- MoTaW2 [P4/mmm]: PBE+rVV10L unit cell volume (4 atoms) 65.54 Å³
- In2PSb [R3m]: SevenNet-0 (machine-learned potential) cell volume V (hexagonal axes) 376.6 Å³, number of formula units Z 3
- triclinic NaCr4Rh(CO)20(C2HNF2)3(CN)F2 [#1]: r²SCAN+rVV10 conventional cell volume 885.4 Å³, number of formula units Z 1
- orthorhombic Ba4AgBi8 [#25]: r²SCAN+rVV10 cell volume 458.1 Å³, number of formula units Z 1
- cubic LiCo2Ge [#225]: r²SCAN-L cell volume V 172.5 Å³, number of atoms in the cell 16
- L1₁-ordered CuPt: DFT-r2SCAN unit-cell volume (hexagonal axes, 6 atoms) 81.89 Å³
- LaAl2GaO6 [R3]: DFT-r2SCAN unit-cell volume (hexagonal axes) 312.4 Å³, number of formula units Z 3, volume per atom 10.41 Å³
- hexagonal Fe3GeS4O [#187]: PET-OMat-S (machine-learned potential) unit cell volume 167.8 Å³, number of formula units Z 1, volume per atom 18.64 Å³
- W2MnB2 [Immm]: DFT-r2SCAN cell volume (10 atoms) 105.1 Å³
- trigonal Hf3SnS8 [#164]: SevenNet-l3i5+D3(BJ) (machine-learned potential) unit cell volume 261.2 Å³, number of formula units Z 1
- trigonal TlSc(SeO4)2 [#164]: DFT-r2SCAN unit-cell volume 206.6 Å³, number of formula units Z 1
- B19′ PdTi: EAM (force field) (remark: doubtful) volume of the conventional unit cell 66.58 Å³, number of atoms in the cell 4
- tetragonal YInAl2N4 [#82]: DFT (LDA) volume of the conventional unit cell 206.4 Å³, number of atoms in the cell 16, volume per atom 12.90 Å³
- KLaC2O6 [Pmn21]: SevenNet-0 (machine-learned potential) volume of the conventional unit cell 286.7 Å³, number of atoms in the cell 20
- trigonal AgZnGaF6 [#163]: DFT-r2SCAN unit-cell volume (Z = 2) 244.6 Å³
- tetragonal Ce2USe4 [#122]: r²SCAN+rVV10 cell volume V (28 atoms) 710.9 Å³
- triclinic AgFeV2O7 [#2]: r²SCAN+U unit-cell volume 283.6 Å³, number of atoms in the cell 22
- tetragonal SrAg2GaGe [#107]: HISS unit-cell volume 218.6 Å³, number of formula units Z 2
- tetragonal CoRuCu4 [#123]: SevenNet-0 (machine-learned potential) (remark: doubtful: it relaxed to a cell whose proportions differ from the given one's by over 8%) cell volume 88.06 Å³, number of formula units Z 1
- triclinic Pd6AuH3 [#1]: DFT-r2SCAN cell volume V 117.8 Å³, number of formula units Z 1
- Cu2SiS3 [Imm2]: PET-MAD-S 1.6 (machine-learned potential) unit-cell volume (12 atoms) 209.4 Å³, volume per atom 17.45 Å³
- epsilon-FeSi [#198]: r²SCAN+rVV10 conventional cell volume 87.20 Å³, number of formula units Z 4
- MgTiO3 [P4mm]: rev-vdW-DF2 unit cell volume (5 atoms) 62.30 Å³, volume per atom 12.46 Å³
- ScPt5Al2 [I4/mmm]: DFT-r2SCAN unit cell volume (Z = 2) 240.8 Å³